Computed values

| compound | space group | method | result |
|---|---|---|---|
| Zn2Mg3O5 | No. 139 | PBEsol | cell volume V 190.3 Å³; number of formula units Z 2 |
| Co5Fe3 | No. 25 | MACE-MPA-0 (machine-learned potential) | cell volume V (8 atoms) 92.13 Å³ |
| Pb5Si2C | No. 35 | rSCAN | cell volume V 436.7 Å³; number of formula units Z 2; volume per atom 27.29 Å³ |
| Eu3Mg2Cu2P4 | P-3m1 | r2SCAN | cell volume V (11 atoms) 226.8 Å³; volume per atom 20.62 Å³ |
| PbCs2Te2 | No. 14 | r2SCAN | cell volume V (Z = 4) 1012 Å³ |
| PdCaSeO6 | No. 149 | HISS | cell volume V 106.1 Å³; number of formula units Z 1 |
| CsAgZnSe2 | I-4m2 | AM05 | cell volume V (10 atoms) 264.4 Å³ |
| AlTlZnSe3Te | No. 1 | B3LYP | cell volume V (Z = 1) 208.5 Å³; volume per atom 29.79 Å³ |
| AgAlS2 (silver aluminum disulfide) | No. 33 | r2SCAN | cell volume V 341.0 Å³; number of formula units Z 4 |
| GaCuPdLa | No. 160 | PET-OMat-S (machine-learned potential) | cell volume V (hexagonal axes) 246.7 Å³; number of formula units Z 3; volume per atom 20.56 Å³ |
| hexagonal palladium monotelluride | - | PBEsol | cell volume V 84.04 Å³; number of formula units Z 2 |
| SrAg3Au2 | P6/mmm | r2SCAN | cell volume V 128.8 Å³; number of formula units Z 1 |
| Nb2ZrCaO8 | No. 5 | PBE | cell volume V (24 atoms) 288.4 Å³ |
| alpha-BaHfP2O8 | - | r2SCAN | cell volume V (24 atoms) 357.6 Å³; volume per atom 14.90 Å³ |
| BiAuAs | No. 198 | PBEsol | cell volume V 281.5 Å³; number of formula units Z 4 |
| Cr2S2IBr | No. 25 | r2SCAN+rVV10 | cell volume V 143.5 Å³; number of formula units Z 1 |
| SnGe3CSi7 | Cm | GFN1-xTB (tight binding) | cell volume V 508.9 Å³; number of formula units Z 2 |
| In3NP2 | No. 156 | r2SCAN | cell volume V 133.1 Å³; number of formula units Z 1 |
| Ni3LiC | No. 221 | MS-PBEl | cell volume V (Z = 1) 52.13 Å³; volume per atom 10.43 Å³ |
| Ge5Si2C | No. 35 | PBEsol | cell volume V 302.9 Å³; number of atoms in the cell 16 |
| Al7P2As2Sb3 | No. 119 | PET-MAD-S 1.6 (machine-learned potential) | cell volume V (Z = 2) 696.1 Å³ |
| Ga2BeP2S | No. 187 | PBE | cell volume V (6 atoms) 117.0 Å³ |
| InTe | Pnnm | r2SCAN | cell volume V 266.2 Å³; number of formula units Z 4 |
| Mn2CsO4 | No. 82 | r2SCAN+U | cell volume V (Z = 2) 288.7 Å³ |
| ScPmSiO5 | No. 14 | r2SCAN | cell volume V (32 atoms) 428.2 Å³; volume per atom 13.38 Å³ |
| Au4Si | No. 129 | PBEsol | cell volume V 172.7 Å³; number of atoms in the cell 10 |
| Cu3K2RbP2 | No. 166 | PBE0 | cell volume V (hexagonal axes, 24 atoms) 584.9 Å³ |
| GdVO4 (gadolinium vanadate) | No. 141 | HSE06 | cell volume V 329.8 Å³; number of formula units Z 4 |
| CaGeO2S | No. 99 | r2SCAN | cell volume V (Z = 1) 74.03 Å³ |
| HgAg2GeSe4 | No. 121 | r2SCANh | cell volume V (16 atoms) 423.4 Å³; volume per atom 26.46 Å³ |
| Pb3BaSeS3 | No. 139 | r2SCAN | cell volume V 931.2 Å³; number of atoms in the cell 32 |
| Hg5S2Se3 | R3m | HSE06 | cell volume V (hexagonal axes) 841.2 Å³; number of formula units Z 3 |